Simulation summary

When Ga$_2$LiNaTe$_4$ (space group I$\bar{4}$, tetragonal) is calculated with r2SCAN meta-GGA, the phonon frequency with the largest IR intensity is 249 cm⁻¹, the IR intensity of the strongest mode is 569 km/mol per formula unit, the total integrated infrared absorption intensity per unit volume is 6.43 km/mol per Å³, the fraction of the total IR intensity in the strongest line is 34 % and the highest zone-centre vibrational wavenumber excluding the longitudinal-optical (LO) shift is 249 cm⁻¹.